S3SbTl3 (R3m, No. 160) was studied in r2SCAN+rVV10, where its distance to the convex hull equals 0.0 meV per atom, its cohesive energy (E_coh) equals 3.15 eV/atom, its volumetric mass density equals 7.13 g/cc and its formation energy per atom including spin-orbit coupling equals -0.368 eV/atom. Within r2SCAN, As2CoHfY (P63mc, No. 186) is found to have a distance to the convex hull of 41 meV per atom, a cohesive energy (E_coh) of 5.37 eV/atom, a volumetric mass density of 8.45 g/cc and a formation energy per atom including spin-orbit coupling of -1.176 eV/atom. Within r2SCAN+rVV10, Cu5(NH3)4(CN)6 (P21/c) is found to have a distance to the convex hull of 170 meV per atom, a cohesive energy (E_coh) of 4.36 eV/atom and a volumetric mass density of 2.62 g/cc. Cl4Na2O2U (C2/m, No. 12) was studied in r2SCAN+rVV10, where its distance to the convex hull equals 57 meV per atom, its cohesive energy (E_coh) equals 4.50 eV/atom, its volumetric mass density equals 2.94 g/cc and its formation energy per atom including spin-orbit coupling equals -2.378 eV/atom. Within r2SCAN+rVV10, C7H4BrF2NO (P212121, No. 19) is found to have a distance to the convex hull of 292 meV per atom, a cohesive energy (E_coh) of 5.02 eV/atom and a volumetric mass density of 2.15 g/cc. Tl3NpCl6 (P21/c) was studied in r2SCAN+U, where its distance to the convex hull equals 33 meV per atom and its volumetric mass density equals 5.30 g/cc. C19H19NS (P21, No. 4) was studied in r2SCAN+rVV10, where its distance to the convex hull equals 197 meV per atom, its cohesive energy (E_coh) equals 4.94 eV/atom and its volumetric mass density equals 1.27 g/cc. BrClZn (Cmc21, No. 36) was studied in r2SCAN+rVV10, where its distance to the convex hull equals 3 meV per atom, its cohesive energy (E_coh) equals 2.71 eV/atom and its volumetric mass density equals 3.71 g/cc. Within r2SCAN+rVV10, Tl2Sn(BO3)2 (R-3m) is found to have a distance to the convex hull of 37 meV per atom, a cohesive energy (E_coh) of 5.38 eV/atom, a volumetric mass density of 7.08 g/cc and a formation energy per atom including spin-orbit coupling of -1.904 eV/atom. La2MgMoO6 (P-1) was studied in r2SCAN+U, where its distance to the convex hull equals 0.0 meV per atom and its volumetric mass density equals 6.47 g/cc. Np(PO4)Cl (C2/m) was studied in r2SCAN+U, where its distance to the convex hull equals 0.0 meV per atom and its volumetric mass density equals 5.79 g/cc. C8H10BLiO10 (P-1, No. 2) was studied in r2SCAN+rVV10, where its distance to the convex hull equals 208 meV per atom, its cohesive energy (E_coh) equals 4.94 eV/atom and its volumetric mass density equals 1.64 g/cc. Bi6Cr2O15 (Ccc2, No. 37) was studied in r2SCAN, where its distance to the convex hull equals 0.0 meV per atom, its cohesive energy (E_coh) equals 4.31 eV/atom, its volumetric mass density equals 7.22 g/cc and its formation energy per atom including spin-orbit coupling equals -1.442 eV/atom. simmonsite (AlF6LiNa2) was studied in r2SCAN, where its distance to the convex hull equals 0.0 meV per atom, its cohesive energy (E_coh) equals 4.70 eV/atom and its volumetric mass density equals 3.11 g/cc. Gd2H4Se (R-3m, No. 166) was studied in r2SCAN, where its distance to the convex hull equals 0.0 meV per atom, its cohesive energy (E_coh) equals 3.94 eV/atom and its volumetric mass density equals 7.24 g/cc. Within r2SCAN, AcCmV2O8 (I-4m2, No. 119) is found to have a distance to the convex hull of 19 meV per atom, a cohesive energy (E_coh) of 6.49 eV/atom, a volumetric mass density of 6.37 g/cc, a net magnetic moment of 7 μB per formula unit and a formation energy per atom including spin-orbit coupling of -3.204 eV/atom.